First-principles data

crystal, symmetry, theory, result
Ba5Te4I, Immm, r2SCAN+rVV10, ε2^inter(3 eV) 1.8; ε2^inter(5 eV) 6.2
Ir2B, Fdd2, DFT-r2SCAN, ε2^inter(3 eV) 17; ε2^inter(5 eV) 11
NdCuAl, P-62m, DFT-r2SCAN, ε2^inter(3 eV) 13; ε2^inter(5 eV) 8.2
Sr2Pd4P3, I-4m2, DFT-r2SCAN, ε2^inter(0.5 eV) 22; ε2^inter(0.75 eV) 28; ε2^inter(1 eV) 25; ε2^inter(1.25 eV) 16; ε2^inter(1.5 eV) 16; ε2^inter(2 eV) 13
Ba3CaAl8, R3m, DFT-r2SCAN, ε2^inter(0.5 eV) 64; ε2^inter(0.75 eV) 55; ε2^inter(1 eV) 32; ε2^inter(1.25 eV) 28; ε2^inter(1.5 eV) 29; ε2^inter(2 eV) 18
AgIn5, P4/mmm, DFT-r2SCAN, ε2^inter(3 eV) 4.3; ε2^inter(5 eV) 1.3
HfGe2, Fddd, DFT-r2SCAN, ε2^inter(3 eV) 20; ε2^inter(5 eV) 12
Cu2Se, P42_12, DFT-r2SCAN, ε2^inter(3 eV) 8.7; ε2^inter(5 eV) 5.9
Hf2ZrPt2, P4/mbm, DFT-r2SCAN, ε2^inter(3 eV) 8.9; ε2^inter(5 eV) 12
Eu3InP3, Pnma, r2SCAN+rVV10, ε2^inter(3 eV) 9.9; ε2^inter(5 eV) 10
ScTiCoRu, P4mm, DFT-r2SCAN, ε2^inter(3 eV) 25; ε2^inter(5 eV) 12
ScNi6P4, P-6m2, DFT-r2SCAN, ε2^inter(3 eV) 14; ε2^inter(5 eV) 8.1
LiCaSnN, I4mm, DFT-r2SCAN, ε2^inter(3 eV) 7.5; ε2^inter(5 eV) 6.3
Y4CSe3, Cmmm, DFT-r2SCAN, ε2^inter(0.5 eV) 36; ε2^inter(0.75 eV) 16; ε2^inter(1 eV) 9.0; ε2^inter(1.25 eV) 4.6; ε2^inter(1.5 eV) 5.6; ε2^inter(2 eV) 4.7
Ba2Ag3In4Sn, P-4m2, DFT-r2SCAN, ε2^inter(3 eV) 11; ε2^inter(5 eV) 5.0
Sr3Zn4, Cmcm, DFT-r2SCAN, ε2^inter(0.5 eV) 73; ε2^inter(0.75 eV) 48; ε2^inter(1 eV) 31; ε2^inter(1.25 eV) 23; ε2^inter(1.5 eV) 22; ε2^inter(2 eV) 12
CaIrZnGe, R3m, DFT-r2SCAN, ε2^inter(3 eV) 5.7; ε2^inter(5 eV) 6.2
TaPt6Cu, P4/mmm, DFT-r2SCAN, ε2^inter(3 eV) 17; ε2^inter(5 eV) 8.0
LiThAlSi2, I-4m2, DFT-r2SCAN, ε2^inter(0.5 eV) 55; ε2^inter(0.75 eV) 44; ε2^inter(1 eV) 38; ε2^inter(1.25 eV) 32; ε2^inter(1.5 eV) 27; ε2^inter(2 eV) 20
FrZn3F9, P6/mmm, DFT-r2SCAN, ε2^inter(0.5 eV) 10; ε2^inter(0.75 eV) 3.0; ε2^inter(1 eV) 2.7; ε2^inter(1.25 eV) 1.3; ε2^inter(1.5 eV) 0.74; ε2^inter(2 eV) 0.99
Ti3MoRh2, P4/mmm, DFT-r2SCAN, ε2^inter(0.5 eV) 76; ε2^inter(0.75 eV) 56; ε2^inter(1 eV) 47; ε2^inter(1.25 eV) 43; ε2^inter(1.5 eV) 39; ε2^inter(2 eV) 27
Y3Rh2Pd, P4/mmm, DFT-r2SCAN, ε2^inter(0.5 eV) 73; ε2^inter(0.75 eV) 39; ε2^inter(1 eV) 26; ε2^inter(1.25 eV) 18; ε2^inter(1.5 eV) 14; ε2^inter(2 eV) 9.0
YIr3Al2, P6/mmm, DFT-r2SCAN, ε2^inter(3 eV) 9.4; ε2^inter(5 eV) 6.4
Heusler ScCu2In, Fm-3m, DFT-r2SCAN, ε2^inter(0.5 eV) 21; ε2^inter(0.75 eV) 13; ε2^inter(1 eV) 12; ε2^inter(1.25 eV) 25; ε2^inter(1.5 eV) 24; ε2^inter(2 eV) 15